Simulation summary

Compound; Space group; Theory; Result
CaCoSi; No. 129; r2SCAN+rVV10; volume per atom 18.8 Å³ per atom
LuYCr₂O₈; No. 119; r2SCAN+U; "Li intercalation capacity 105 mAh/g; average lithium insertion voltage 2.74 V"